Calculated properties

CdSnPBi (R3m) | PBE | unit cell volume (hexagonal axes, Z = 3): 389.9 Å³ | volume per atom: 32.50 Å³
CsCoFeO4 (Cm) | HSE06 | unit cell volume (14 atoms): 278.3 Å³